Sb2O3 (diantimony trioxide) [P2_1/c, no. 14] / PBEsol / conventional cell volume (20 atoms): 322.4 Å³ / volume per atom: 16.12 Å³
CoFe2 [I4/mmm, no. 139] / r2SCAN / volume of the unit cell: 69.12 Å³ / number of formula units Z: 2
Al (aluminium) / PBEsol / volume of the unit cell: 64.75 Å³ / number of atoms in the cell: 4 / volume per atom: 16.19 Å³
Ge3Y [P6_3/mcm, no. 193] / r2SCAN / cell volume V: 1102 Å³ / number of atoms in the cell: 48 / volume per atom: 22.96 Å³
HBO2 (metaboric acid) [P2_1, no. 4] / r2SCAN / cell volume: 111.0 Å³ / number of formula units Z: 4
Nb2O5 [I4/mmm] / PBEsol / cell volume: 262.4 Å³ / number of formula units Z: 2
TiW7 [P4/mmm, no. 123] / r2SCAN / conventional cell volume (8 atoms): 127.1 Å³
Cu2In [Fd-3m] / r2SCAN / unit cell volume (24 atoms): 350.6 Å³ / volume per atom: 14.61 Å³
N8Si5Zr [Pm, no. 6] / PBE / unit cell volume: 163.5 Å³ / number of atoms in the cell: 14 / volume per atom: 11.68 Å³
AlLa2S6Sc [P4/mmm, no. 123] / r2SCAN / unit cell volume (10 atoms): 217.3 Å³
NiAs-type AlAs [P63/mmc] / TPSS / cell volume (Z = 2): 73.30 Å³ / volume per atom: 18.32 Å³
CsCuHfSe3 [Cmcm, no. 63] / r2SCAN+rVV10 / volume of the unit cell (Z = 4): 624.7 Å³
La2O7SrW [P2_1/c, no. 14] / HSE06 / unit-cell volume: 627.0 Å³ / number of atoms in the cell: 44
Au4Mn [I4/m, no. 87] / r2SCAN / volume of the conventional unit cell: 170.5 Å³ / number of formula units Z: 2
cubic disodium molybdate / r2SCANh / volume of the unit cell: 739.8 Å³ / number of atoms in the cell: 56
As4PSc5 [Immm, no. 71] / PET-MAD-S 1.6 (machine-learned potential) / volume of the conventional unit cell: 405.2 Å³ / number of formula units Z: 2 / volume per atom: 20.26 Å³
AlBa2GaIn2Zn4 [Amm2, no. 38] / r2SCAN+rVV10 / volume of the conventional unit cell: 471.5 Å³ / number of atoms in the cell: 20
O4TiV [Pmmm, no. 47] / PBEsol / unit cell volume (Z = 4): 240.3 Å³
OsRh4 [C2/m] / LDA / unit cell volume: 133.9 Å³ / number of atoms in the cell: 10 / volume per atom: 13.39 Å³
GeNV3 [Cmcm, no. 63] / PBEsol / unit cell volume: 231.0 Å³ / number of formula units Z: 4 / volume per atom: 11.55 Å³
α-quartz germanium oxide / MACE-MPA-0+D3(BJ) (machine-learned potential) / cell volume (9 atoms): 123.9 Å³ / volume per atom: 13.77 Å³
BiTiZr [I4/mmm, no. 139] / PET-OMAD-S (machine-learned potential) / unit cell volume (12 atoms): 260.2 Å³ / volume per atom: 21.68 Å³
WPt6Ti5 [Cmmm] / HSE06 / conventional cell volume (24 atoms): 362.3 Å³ / volume per atom: 15.10 Å³
CuNi8O32Rh15 [Cm, no. 8] / r2SCAN+U / unit cell volume: 1226 Å³ / number of atoms in the cell: 112
Heusler Co2MnSb / SevenNet-l3i5 (machine-learned potential) / unit cell volume (16 atoms): 218.6 Å³ / volume per atom: 13.66 Å³
Ga3Ni4RhY2 [P-4m2, no. 115] / r2SCAN / cell volume (10 atoms): 157.4 Å³ / volume per atom: 15.74 Å³
SrPbF6 (strontium hexafluoroplumbate(IV)) [R-3, no. 148] / r2SCAN / unit cell volume (hexagonal axes, Z = 3): 325.0 Å³
icosahedral boron arsenide (B6As) / MS2 / unit-cell volume (hexagonal axes): 384.7 Å³ / number of atoms in the cell: 42
BCK [P6_3/mmc, no. 194] / LAK / unit-cell volume: 70.13 Å³ / number of atoms in the cell: 6
Al2Pd [Fm-3m, no. 225] / MACE-MPA-0 (machine-learned potential) / volume of the conventional unit cell: 208.1 Å³ / number of atoms in the cell: 12
zinc orthosilicate-I / vdW-DF-cx / conventional cell volume (hexagonal axes, Z = 18): 1578 Å³
Pr2O2Se (praseodymium oxyselenide) [P-3m1, no. 164] / CHGNet 0.3.0 (machine-learned potential) / volume of the conventional unit cell (Z = 1): 102.5 Å³ / volume per atom: 20.50 Å³